Calculated properties

formula & symmetry & theory & remark & bulk/shear modulus ratio & longitudinal elastic wave velocity (v$_l$) [km/s] & shear wave velocity [km/s] & Debye velocity [km/s] & Debye characteristic temperature [K] & minimum phonon thermal conductivity [W m⁻¹ K⁻¹] \\
\hline
FeVSe4 & Cm & r²SCAN+rVV10 & metallic, and in good metals electrons carry most of the heat & 1.83 & 3.26 & 1.83 & 2.04 & 225 & 0.53 \\